DFT results

Compound & Symmetry & Functional & Cell volume V (Z = 4) [Å³] \\
\hline
CuRhTi & C2/c, monoclinic & MACE-MPA-0 (machine-learned potential) & 169.5 \\